Q: What does PBE give for GeSi5 (space group C2/m)?
A: The unit cell volume is 502.5 Å³ and the number of atoms in the cell is 24.

Task: estimate the PBEsol result for TaMoRuCo (space group Pmmm).
Answer: unit cell volume 56.07 Å³ and number of formula units Z 1

Task: estimate the r²SCAN+SOC result for GeSiW (space group Cmmm, No. 65).
Answer: unit cell volume 170.8 Å³, number of formula units Z 4 and volume per atom 14.23 Å³

Task: estimate the vdW-DF2 result for N2Sn2Sr (space group R-3m, No. 166).
Answer: unit cell volume (hexagonal axes, 15 atoms) 331.9 Å³

Task: estimate the SevenNet-0 (machine-learned potential) result for ZrMnCoGe (space group F-43m).
Answer: unit cell volume (Z = 4) 227.4 Å³

Q: What does PBEsol give for Ge3Ni6Si3Zr (space group P-6m2, No. 187)?
A: The unit cell volume (13 atoms) is 163.9 Å³ and the volume per atom is 12.60 Å³.

Q: What does r²SCAN+rVV10 give for Bi24Pb3S4Se12Te12Th (space group Cm, No. 8)?
A: The unit cell volume is 3565 Å³ and the number of formula units Z is 2.

Q: What does MACE-MPA-0 (machine-learned potential) give for SiSn (space group P1, No. 1) (remark: doubtful)?
A: The unit cell volume (8 atoms) is 198.5 Å³ and the volume per atom is 24.81 Å³.

Task: estimate the PET-OMAD-S (machine-learned potential) result for CdO (space group P4_2/mnm, No. 136).
Answer: unit cell volume 134.7 Å³ and number of formula units Z 4

Task: estimate the PBEsol result for Zr2In (space group Cmcm).
Answer: unit cell volume (12 atoms) 260.6 Å³

Q: What does GAM give for IrNbW2 (space group Ama2, No. 40)?
A: The unit cell volume (Z = 4) is 256.6 Å³.

Q: What does r2SCAN give for IrO4Pt (space group Cmmm, No. 65)?
A: The unit cell volume is 129.6 Å³ and the number of atoms in the cell is 12.